First-principles data

According to DFT (r2SCAN), Fe4Ir2GaSi (P-4m2, #115) has a volume of 12.6 Å³ per atom.

According to DFT (r2SCAN), La2Rh4SnGe3 (P-4m2, #115) has a volume of 19.3 Å³ per atom.

According to hybrid DFT (HSE06), Si3F10 (Pm) has a volume of 19.8 Å³ per atom.

At the r²SCAN+rVV10 level, W(BO3)2 (C2/m, #12) shows a volume of 11.8 Å³ per atom.

According to hybrid DFT (HSE06), AuAlS2 (P2/c) (+1.5% uniaxial strain along [001]) has a volume of 19.0 Å³ per atom.

At the r²SCAN+rVV10 level, CsCd2InBr8 (P-1) shows a volume of 33.6 Å³ per atom.

At the r²SCAN+rVV10 level, Cs4U3PuS8 (R-3m, #166) shows a volume of 30.1 Å³ per atom.

According to DFT (r2SCAN), Ag7Al3 (Pmm2, #25) has a volume of 16.8 Å³ per atom.

According to r²SCAN+U, Cs6Ni5F16 (Cmce, #64) has a volume of 17.9 Å³ per atom.

At the PET-MAD-S 1.6 (machine-learned potential) level, NbRuAs (F-43m) shows a volume of 17.6 Å³ per atom.

At the r²SCAN+U level, Rb2KNpF6 (P21/c) shows a volume of 21.0 Å³ per atom.

At the r²SCAN+rVV10 level, ZnScInSe3 (Cmcm) shows a volume of 24.1 Å³ per atom.

At the DFT (r2SCAN) level, Mg36MnIr17 (P4/mmm, #123) shows a volume of 16.7 Å³ per atom.

At the DFT (r2SCAN) level, Ti4TaRh3 (P4/mmm, #123) shows a volume of 15.4 Å³ per atom.

At the DFT (r2SCAN) level, Sc5C2 (I41/a, #88) shows a volume of 18.7 Å³ per atom.

At the DFT (r2SCAN) level, a chemically disordered alloy of ZrSi1.5Ge0.5 (Cmcm, #63) shows a volume of 17.1 Å³ per atom.

At the DFT (PBEsol) level, BaCa3Rh6Cu2 (R3m) (-3.6% uniaxial strain along [0001]) shows a volume of 17.2 Å³ per atom.

According to r²SCAN+D3(BJ), KSnFI2 (P21/m, #11) ((001) biaxial strain, ε = -1.5%) has a volume of 31.3 Å³ per atom.

At the DFT (r2SCAN) level, TbMgGa3 (I-4m2) shows a volume of 19.7 Å³ per atom.

At the DFT (r2SCAN) level, PdPt2Se4 (Fd-3m, #227) shows a volume of 21.0 Å³ per atom.

At the DFT (r2SCAN) level, InAl2PAs2 (Imm2, #44) shows a volume of 23.7 Å³ per atom.

At the DFT (r2SCAN) level, Ag2CuAlF6 (C2/m, #12) shows a volume of 13.1 Å³ per atom.

At the r²SCAN+rVV10 level, LaAsOSe2 (P4/nmm, #129) shows a volume of 22.1 Å³ per atom.

At the r²SCAN+rVV10 level, Cs2PdAs2 (Cmcm) shows a volume of 33.9 Å³ per atom.

At the DFT (r2SCAN) level, CaMg2Ga6 (P6/mmm, #191) shows a volume of 19.7 Å³ per atom.

At the DFT (r2SCAN) level, Cs3TlV2O8 (P-3m1, #164) shows a volume of 18.8 Å³ per atom.

According to DFT (r2SCAN), Ti6Rh5Zn (C2/m, #12) has a volume of 14.9 Å³ per atom.

At the DFT (r2SCAN) level, Ba2InUS6 (Pmn21, #31) shows a volume of 25.9 Å³ per atom.

According to DFT (r2SCAN), Sc2AlN (P63/mmc) has a volume of 16.1 Å³ per atom.

According to PBEsol+D3, RbAlSe2 (C2/c, #15) has a volume of 30.1 Å³ per atom.

According to DFT (r2SCAN), LuMo2O7F (P2/c) has a volume of 14.1 Å³ per atom.

According to DFT (r2SCAN), Ni2MnAl (I4/mmm, #139) has a volume of 12.0 Å³ per atom.